Compound & Space group & Functional & Result \\
\hline
YFe₄O₆ & R3̄m & r²SCAN+U & unit-cell volume (hexagonal axes) 480.5 Å³; number of atoms in the cell 33 \\
HfZr₂Ru₃ & P3̄m1 & DFT (r2SCAN) & conventional cell volume (Z = 2) 205.7 Å³ \\
ScSbSe₂Te & R3m & PET-MAD-S 1.6+D3(BJ) (machine-learned potential) & conventional cell volume (hexagonal axes, 15 atoms) 401.1 Å³ \\
AgCoRhF6 & P312 & DFT-PBEsol & unit-cell volume 125.1 Å³; number of atoms in the cell 9; volume per atom 13.90 Å³ \\